Formula	Space group	Method	Result
ErInPd	#189	DFT-r2SCAN	Drude plasma energy 3.9 eV; root-mean-square Fermi velocity 0.39 ×10⁶ m/s; logarithmic moment ω_ln of the Eliashberg function 9.4 meV; coupling-weighted RMS phonon energy 11 meV; Eliashberg function moment 2∫ω α²F(ω) dω 86 meV²; phonon energy ħω where cumulative λ(ω) reaches λ/2 10 meV
GeTa2	#140	PBEsol with spin–orbit coupling	Drude plasma energy 2.6 eV; root-mean-square Fermi velocity 0.28 ×10⁶ m/s; total density of states at E_F (spin up + spin down) 0.52 per eV per atom; electron–phonon coupling constant λ 0.47; transport EPC parameter 0.50; phonon energy ħω where cumulative λ_tr(ω) reaches λ_tr/2 13 meV
TaW7	#123	DFT-r2SCAN	Drude plasma energy 6.3 eV; root-mean-square Fermi velocity 0.89 ×10⁶ m/s; logarithmic moment ω_ln of the Eliashberg function 19 meV; coupling-weighted RMS phonon energy 20 meV; Eliashberg function moment 2∫ω α²F(ω) dω 74 meV²; phonon energy ħω where cumulative λ(ω) reaches λ/2 20 meV
PdRuY2	#123	DFT-r2SCAN	Drude plasma energy 3.7 eV; root-mean-square Fermi velocity 0.53 ×10⁶ m/s; logarithmic moment ω_ln of the Eliashberg function 15 meV; coupling-weighted RMS phonon energy 18 meV; Eliashberg function moment 2∫ω α²F(ω) dω 46 meV²; phonon energy ħω where cumulative λ(ω) reaches λ/2 17 meV
TmNi4In	F-43m	DFT-r2SCAN	Drude plasma energy 3.5 eV; root-mean-square Fermi velocity 0.30 ×10⁶ m/s; logarithmic moment ω_ln of the Eliashberg function 17 meV; coupling-weighted RMS phonon energy 20 meV; Eliashberg function moment 2∫ω α²F(ω) dω 90 meV²; phonon energy ħω where cumulative λ(ω) reaches λ/2 16 meV
Ta2Nb3Mo2	R-3m	PBEsol with spin–orbit coupling	Drude plasma energy 6.4 eV; root-mean-square Fermi velocity 0.51 ×10⁶ m/s; logarithmic moment ω_ln of the Eliashberg function 17 meV; coupling-weighted RMS phonon energy 20 meV; Eliashberg function moment 2∫ω α²F(ω) dω 230 meV²; phonon energy ħω where cumulative λ(ω) reaches λ/2 19 meV
La2Rh3Y2	#199	DFT-r2SCAN	Drude plasma energy 2.4 eV; root-mean-square Fermi velocity 0.31 ×10⁶ m/s; total density of states at E_F (spin up + spin down) 0.57 per eV per atom; electron–phonon coupling constant λ 0.63; transport EPC parameter 0.62; phonon energy ħω where cumulative λ_tr(ω) reaches λ_tr/2 6.2 meV
hexagonal NNi3	-	DFT-r2SCAN	Drude plasma energy 3.0 eV; root-mean-square Fermi velocity 0.24 ×10⁶ m/s; logarithmic moment ω_ln of the Eliashberg function 23 meV; coupling-weighted RMS phonon energy 34 meV; Eliashberg function moment 2∫ω α²F(ω) dω 350 meV²; phonon energy ħω where cumulative λ(ω) reaches λ/2 20 meV
CaCu5-type Cu5Y	#191	DFT-r2SCAN	Drude plasma energy 6.1 eV; root-mean-square Fermi velocity 0.71 ×10⁶ m/s; logarithmic moment ω_ln of the Eliashberg function 14 meV; coupling-weighted RMS phonon energy 17 meV; Eliashberg function moment 2∫ω α²F(ω) dω 68 meV²; phonon energy ħω where cumulative λ(ω) reaches λ/2 14 meV
SmAuAl	Pnma	DFT-r2SCAN	Drude plasma energy 3.4 eV; root-mean-square Fermi velocity 0.40 ×10⁶ m/s; logarithmic moment ω_ln of the Eliashberg function 11 meV; coupling-weighted RMS phonon energy 16 meV; Eliashberg function moment 2∫ω α²F(ω) dω 130 meV²; phonon energy ħω where cumulative λ(ω) reaches λ/2 10 meV
Ga2Zr	#65	DFT-r2SCAN	Drude plasma energy 4.2 eV; root-mean-square Fermi velocity 0.63 ×10⁶ m/s; logarithmic moment ω_ln of the Eliashberg function 17 meV; coupling-weighted RMS phonon energy 19 meV; Eliashberg function moment 2∫ω α²F(ω) dω 110 meV²; phonon energy ħω where cumulative λ(ω) reaches λ/2 17 meV
Zr3SiC	Cmcm	DFT-r2SCAN	plasma frequency along the a axis 5.1 eV; Drude plasma frequency along b 3.0 eV; plasma energy along the c axis 3.0 eV
PdPt2Sn4	#166	PBEsol with spin–orbit coupling	Drude plasma energy 5.8 eV; root-mean-square Fermi velocity 0.92 ×10⁶ m/s; logarithmic moment ω_ln of the Eliashberg function 9.3 meV; coupling-weighted RMS phonon energy 12 meV; Eliashberg function moment 2∫ω α²F(ω) dω 51 meV²; phonon energy ħω where cumulative λ(ω) reaches λ/2 8.5 meV
CoGaTh	#189	PBEsol with spin–orbit coupling	plasma frequency along the a axis 2.5 eV; plasma energy along the c axis 3.7 eV